First-principles data

Formula & Symmetry & System & Method & Remark & Result \\
\hline
tetragonal SrMnNiAs2 & No. 119 & - & SevenNet-l3i5 (machine-learned potential) & without LO-TO splitting & highest phonon wavenumber at q = 0 (without LO–TO splitting) 205 cm^-1 \\
KPu(PO4)2 & C2/m & - & r²SCAN+U & - & size of the spin moment per plutonium atom with spin-orbit interaction included 2.65 Bohr magnetons; total spin magnetization with SOC 2.85 μB per formula unit \\
trigonal Ti4Sn2BN & No. 164 & - & DFT (r2SCAN) & - & resistivity × MFP, worst axis 41.5 ×10⁻¹⁶ Ω m² \\
orthorhombic YNiIn & No. 62 & - & DFT (r2SCAN) & - & formation enthalpy -0.5 eV atom⁻¹ \\
TiSi2(111) (Fddd)/MgO(100) & - & - & r²SCAN+rVV10 with HSE06 band edges & this method failed a lab check: a barrier's change between two metals on one substrate & Schottky barrier Φn 3.38 eV; Schottky barrier Φp 3.31 eV \\
LaYSe3 & Pnma & at 300 K & r²SCAN+rVV10 & - & phonon frequency at which cumulative κ_lat reaches 50% of the total 53 cm^-1; phonon frequency at which cumulative κ_lat reaches 90% of the total 126 cm^-1 \\
TaSi2(0001)/LaOS(111) interface & - & - & r²SCAN+rVV10 & this method failed a lab check: work of separation & work of separation per unit area 1.98 J/m^2 \\
ZrVGe & P4/nmm & - & DFT (r2SCAN) & - & lowest optical-branch frequency at the BZ center (negative for an imaginary mode) 124.7 cm^-1 \\